DFT results

SevenNet-l3i5 (machine-learned potential) gives tetragonal SrBaNa₂Sb₂ [#115] a formation energy per atom of -0.8 eV atom⁻¹.
HSE06 gives tetragonal MgCaSi₂N₄ [#82] a theoretical band gap of 5.1 eV.
r²SCAN gives orthorhombic InAuLa [#62] a plasma energy of 2.86 eV, an RMS Fermi velocity of 3.22 ×10⁵ m/s, a ρ_0 × λ of 21.6 ×10⁻¹⁶ Ω m², a ħω_p,min of 2.73 eV, a maximum plasma frequency of 3.06 eV and a resistivity scaling figure of merit ρλ for the best axis of 19.0 ×10⁻¹⁶ Ω m².
SevenNet-l3i5+D3(BJ) (machine-learned potential) predicts that orthorhombic LiSb₃O₄I₂ [#38] has a formation energy per atom of -1.3 eV atom⁻¹.
r2SCAN+U gives rhombohedral VTiO₃ [#161] a largest magnetic moment from the spin density integrated over an atomic sphere of 1.96 μB, a splitting between spin-up and spin-down bands averaged over the top 1 eV of filled states of 0.022 eV, a splitting between spin-up and spin-down bands averaged over the bottom 1 eV of empty states of 0.022 eV and a relative energy of the lowest-lying non-altermagnetic spin structure (lowest altermagnet taken as zero) of 16 meV per magnetic atom.
r²SCAN predicts that monoclinic Pt₂Pd₅Ti₅ [#12] has a ħω_p (intraband, unscreened) of 2.69 eV, a lowest bare plasma energy over all polarisations of 2.11 eV, a lowest bulk plasmon energy of 11.58 eV, a solar energy absorption of an opaque layer of 42 %, a luminous transmittance of a 10 nm thick film of 19 % and a spectral width of the hyperbolic regime of 0.00 eV.
r2SCAN+rVV10 gives orthorhombic Ag₂CaSiSe₄ [#23] a distance to the convex hull of 42 meV atom⁻¹, an E_coh of 3.81 eV atom⁻¹ and a ρ of 5.23 g cm⁻³.
r²SCAN gives tetragonal CoAlB [#129] a N(E) within ~0.2 eV of E_F of 0.364 states/eV per atom, a direction-averaged ω_p of 5.358 eV, an ab-plane unscreened plasma frequency of 5.500 eV, a Drude plasma energy ħω_p along the c axis of 5.064 eV, a directionally averaged resistivity–mean free path product of 10.35 10⁻¹⁶ Ω m² and a product of resistivity and electron mean free path in the ab plane of 10.02 10⁻¹⁶ Ω m².
r²SCAN gives monoclinic W₁₁CrAl₈O₄₈ [#3] a ρ of 4.89 g cm⁻³, a decomposition energy ΔE_d (compound minus competing phases) of 8 meV atom⁻¹ and an E_coh of 6.33 eV atom⁻¹.
r²SCAN predicts that monoclinic YbNaP₂O₇ [#14] has an Yb spin moment magnitude (with SOC) of 0.87 μB and a net spin magnetic moment including spin–orbit interaction of 0.92 μB per formula unit.
HSE06 gives monoclinic Na₅Cl₄Br (110) [#12] (15.1 Å film) a specific surface energy of 0.4 J/m2.
r²SCAN predicts that hexagonal Y₃Ca [#187] has a smallest yttrium–yttrium separation d_min of 3.56 Å and a smallest calcium–calcium separation d_min of 3.68 Å.
CHGNet 0.3.0 (machine-learned potential) gives orthorhombic GeCu₂O₄ [#70] (-1% biaxial strain in the (110) plane) (remark: without LO-TO splitting) a highest optical phonon frequency at Γ of 690 cm-1.
PBEsol gives hexagonal Ir₂B₃ [#194] (on the lattice of Co2B3) a N(E) within ~0.2 eV of E_F of 0.246 states/eV per atom.
r²SCAN predicts that tetragonal InAu₄Sc [#82] has a ρ of 13.62 g cm⁻³, an E_coh of 3.76 eV atom⁻¹ and a density of states at the Fermi level of 0.151 per eV per atom.
r2SCAN+rVV10 predicts that monoclinic NiAgTe₄ [#10] has a density of states at the Fermi energy including spin-orbit interaction of 0.51 per eV per atom.
r²SCAN predicts that rhombohedral MoZnCa₂O₆ [#146] (at 300 K) has a lattice contribution to the thermal conductivity parallel to a of 3.0 W/m-K, a lattice thermal conductivity along the b axis of 3.0 W/m-K and a κ_L,c of 2.8 W/m-K.
r²SCAN predicts that rhombohedral SnRh₈La₃ [#160] has an interband ε_2 at 0.5 eV of 82, an interband ε_2 at 0.75 eV of 61, an interband ε_2 at 1 eV of 55, an interband ε_2 at 1.25 eV of 46, an interband ε_2 at 1.5 eV of 46 and an interband ε_2 at 2 eV of 23.
TASK gives triclinic PdS₆Br₂ [#2] (+0.5% uniaxial strain along [001]) a theoretical band gap of 1.4 eV.
PBEsol gives tetragonal Al₂Cr₅Mo [#115] a N(E) within ~0.4 eV of E_F of 0.654 states/eV per atom.
r2SCAN, from the Fermi surface predicts that tetragonal ThLiSb₂ [#129] has an average plasma frequency ω_p of 3.36 eV.
r²SCAN predicts that cubic Co₄ZrSc [#216] has a real part of the dielectric function at 633 nm of -2.5 and an optical dielectric constant (imaginary part, 633 nm) of 28.
r²SCAN predicts that Sr4PaNp3N8 [R-3m] has a density of states at the Fermi energy including spin-orbit interaction of 0.32 per eV per atom.
PBEsol predicts that CaFe2O4-type calcium gallate has a theoretical min. direct gap of 3.294 eV.